When interstitial O in IrSi64 (R-3m) is calculated with DFT (r2SCAN), the change in cell volume induced by one extra oxygen atom is 11.1 Å3 and the O-induced change in net cell magnetic moment (one atom added) is 0.00 μB.